We ran GAM on monoclinic ordered AuInTe<sub>0.25</sub>Se<sub>1.75</sub> [#6] and found that its conventional cell volume (16 atoms) is 537.7 Å³.
When orthorhombic H1 N1 Sr1 [#63] is calculated with SevenNet-0 (machine-learned potential), the conventional cell volume (Z = 4) is 185.8 Å³ and the volume per atom is 15.48 Å³.
When orthorhombic ordered Hg<sub>0.25</sub>Mg<sub>0.75</sub>Te<sub>0.5</sub>Se<sub>0.5</sub> [#38] is calculated with PBEsol, the conventional cell volume (16 atoms) is 481.4 Å³.
We ran r2SCAN on tetragonal Nb1 P1 [#109] and found that its conventional cell volume is 127.8 Å³ and its number of atoms in the cell is 8.
When LiAgGe2 [P-6m2] is calculated with PBEsol, the conventional cell volume (Z = 1) is 128.0 Å³ and the volume per atom is 32.00 Å³.
When trigonal Mg1 Se2 Zn1 [#156] is calculated with PBE+D3(BJ), the conventional cell volume is 193.7 Å³ and the number of formula units Z is 2.
We ran rVV10 on monoclinic Br3 Ca4 Cl1 O4 [#8] and found that its conventional cell volume is 511.0 Å³ and its number of formula units Z is 2.
We ran r2SCAN on tetragonal Bi1 Pd5 Si1 [#123] and found that its conventional cell volume is 114.7 Å³ and its number of formula units Z is 1.
When trigonal Cr1 La1 O6 Ta1 [#163] is calculated with r²SCAN+U, the conventional cell volume is 238.5 Å³ and the number of formula units Z is 2.
When V2WRh [P4/mmm] is calculated with vdW-DF-cx, the conventional cell volume is 55.41 Å³ and the number of atoms in the cell is 4.
When orthorhombic Nb3 Ta1 W5 [#44] is calculated with PET-OMat-S (machine-learned potential), the conventional cell volume is 306.0 Å³ and the number of atoms in the cell is 18.
When orthorhombic Mg1 P2 Sr2 [#36] is calculated with LAK, the conventional cell volume (Z = 4) is 544.2 Å³.